DFT results

r²SCAN predicts that Pr2SiO4(CN2) in P-1 has a wavenumber of the highest-lying longitudinal polar phonon of 2131 cm^-1.